Computed values

Q: What does r²SCAN+U give for Mg2MnHfO6 (R3, no. 146)?
A: The shear modulus is 110 GPa, the Young's modulus is 277 GPa, the Poisson ratio is 0.26, the density is 6.02 g/cm³, the hydrostatic bulk modulus is 192 GPa and the universal anisotropy index is 0.06.

Task: estimate the DFT-r2SCAN result for InNb6Te8 (P-6).
Answer: states at the Fermi level 0.34 per eV per atom

Q: What does r²SCAN+rVV10 give for La3P2S (P-3m1, no. 164)?
A: The states at the Fermi level per eV per atom of its element (La 5d) is 0.42, the states at the Fermi level per eV per atom of its element (La 4f) is 0.065, the states at the Fermi level per eV per atom of its element (P 3p) is 0.067 and the states at the Fermi level per eV per atom of its element (S 3p) is 0.040.

Task: estimate the r²SCAN with HSE06 band edges result for a Bi monovacancy (V_Bi) in BiB2O4F (P32, no. 145) (remark: further charges may be stable).
Answer: unpaired electrons (charge +2) 1, unpaired electrons (charge +1) 0.00, unpaired electrons (charge 0) 1, unpaired electrons (charge -2) 1 and unpaired electrons (charge -3) 0.00

Task: estimate the DFT-r2SCAN result for Au3Zn (I4/mmm, no. 139).
Answer: nearest neighbours (Au–Zn) 2.83 Å and nearest neighbours (Au–Au) 2.84 Å

Task: estimate the DFT-r2SCAN result for BaPdSbO6 (P312, no. 149).
Answer: energy of formation -1.48 eV/atom

Task: estimate the r²SCAN shifted to the HSE06 gap result for RbNa8Ga3P6 (Pnma, no. 62).
Answer: refractive index at long wavelengths 2.59, electronic permittivity 6.71, refractive index at 589 nm 3.11, birefringence at long wavelengths 0.586, birefringence at 589 nm 1.067 and onset of direct absorption at 1 per μm 1.70 eV

Task: estimate the DFT-r2SCAN result for MgWRh2 (P4/mmm).
Answer: calculated band gap with spin-orbit coupling 0.00 eV

Task: estimate the r²SCAN with HSE06 band edges result for La on Ca's site in Ca3InP3 (Pnma) (site 4c at 0.07 0.25 0.1, in the growth that favours it most).
Answer: formation energy with Fermi level in mid gap 0.37 eV

Q: What does r²SCAN with HSE06 band edges give for substitutional As on the S site (As_S) in AgCu2PS4 (Pmn21, no. 31) (site 4b at 0.22 0.66 0.63)?
A: The unpaired electrons (charge 0) is 1 and the unpaired electrons (charge -1) is 0.00.

Q: What does PET-OMAD-S (machine-learned potential) give for Nb6SnIr (Pm-3, no. 200)?
A: The shear modulus (Hill average) is 70.88 GPa, the Young's modulus (Hill average) is 187.7 GPa, the highest zone-centre vibration of the computed cell is 240.1 cm⁻¹, the Poisson's ratio (Hill average) is 0.324, the longitudinal speed of sound in a polycrystal is 5.126 km/s and the transverse speed of sound in a polycrystal is 2.616 km/s.

Q: What does DFT-r2SCAN give for Al3B2P4Sb (R3m, no. 160)?
A: The lowest optical phonon at the zone centre (negative if imaginary) is 44.03 cm⁻¹.

Q: What does r²SCAN shifted to the HSE06 gap give for LiInNb3Cl9 (P-1)?
A: The calculated onset above band gap is 0.05 eV, the onset of direct absorption at 10 per μm is 1.50 eV, the direct absorption at 589 nm is 0.00 per μm and the efficiency of an ideal solar cell 0.5 μm thick by direct absorption is 19.2 %.

Task: estimate the BEEF-vdW result for ordered HgSe0.8Te0.2 (R3m, no. 160).
Answer: volume 33.2 Å³/atom

Task: estimate the DFT-PBEsol result for ZrNbV4 (F-43m, no. 216).
Answer: lowest optical phonon at the zone centre (negative if imaginary) 172.0 cm⁻¹

Task: estimate the DFT-r2SCAN result for CaSnB12 (Fm-3m, no. 225).
Answer: calculated least direct gap with spin-orbit coupling 0.49 eV

Task: estimate the DFT-r2SCAN result for CdHg2ZnTeS3 (Amm2, no. 38) (+6.75% shear strain between [010] and [001]).
Answer: lowest optical phonon at the zone centre (negative if imaginary) 21.26 cm⁻¹

Task: estimate the r²SCAN+DMFT at 600 K with a fixed double counting, paramagnetic result for CoPdCu6 (Fm-3m, no. 225) (double counting: fixed, bands: r2scan, kelvin: 600).
Answer: paramagnet's gap by DMFT 0.0 eV, paramagnet's largest lasting local moment along one axis by DMFT 1.32 μB and largest instantaneous local moment along one axis by DMFT 1.69 μB

Task: estimate the DFT-r2SCAN result for Cs2ThI6 (Fm-3m, no. 225).
Answer: energy of formation -1.82 eV/atom

Task: estimate the PET-OMat-S (machine-learned potential) result for Al2NP (P3m1, no. 156) (+0.8% biaxial strain in the (11-20) plane).
Answer: lowest optical phonon at the zone centre (negative if imaginary) 151.3 cm⁻¹

Q: What does DFT-r2SCAN give for ScIrZn2 (I4/mmm)?
A: The field gradient Vzz (Sc) is 6.13 ×10²¹ V/m², the field gradient's asymmetry (Sc) is 0.00, the quadrupole coupling size (Sc) is 32.6 MHz, the highest NQR line (Sc) is 6.99 MHz, the field gradient Vzz (Zn) is -4.90 ×10²¹ V/m² and the field gradient's asymmetry (Zn) is 0.00.

Q: What does DFT-HSE06 give for Na2MnTe3 (C2/m)?
A: The calculated gap of one spin is 2.45 eV.

Q: What does r²SCAN+rVV10 give for C18H20CuN2O4 (P-1)?
A: The mean electron mass is 39.00 m_e.

Task: estimate the DFT-HSE06 result for Sr2YScAu4Zn4 (C2/m).
Answer: energy of formation -0.61 eV/atom

Task: estimate the SevenNet-l3i5 (machine-learned potential) result for Mg3HgS4 (Cmmm) (remark: without LO-TO splitting).
Answer: top optical phonon 273 cm-1

Task: estimate the r²SCAN+U result for MnGa2MoO8 (Cmmm).
Answer: bulk over shear modulus 1.95, longitudinal sound speed 7.73 km/s, transverse sound speed 4.26 km/s, mean sound speed 4.75 km/s, Debye temperature 653 K and minimum lattice thermal conductivity 1.9 W/(m K)

Task: estimate the DFT-HSE06 result for CaVO3 (P-1, no. 2).
Answer: calculated least direct gap 2.97 eV

Task: estimate the r²SCAN+rVV10 result for Sc2CF2 (P-3m1) (at 600 K).
Answer: lattice thermal conductivity (a) 6.3 W/(m K), lattice thermal conductivity (b) 6.3 W/(m K) and lattice thermal conductivity (c) 2.6 W/(m K)

Task: estimate the HISS result for substitutional Al on the Ge site (Al_Ge) in LaPtGeSi (P21/m, no. 11) (1 in 8).
Answer: density of states within about 0.4 eV of the Fermi level 0.287 states/eV per atom

Task: estimate the DFT-r2SCAN result for Pd8Zn2In (C2/m, no. 12).
Answer: interband ε2 (3 eV) 11 and interband ε2 (5 eV) 5.6

Q: What does DFT-HSE06 give for a (100) slab of La2SnS5 (Pbam, no. 55) (S-terminated, with S and La beneath, from the bulk band edges)?
A: The surface ionization energy is 6.08 eV.

Q: What does r²SCAN+rVV10 give for potassium zinc fluoride (110) with an YAG (110) overlayer?
A: The shortest distance across is 1.73 Å.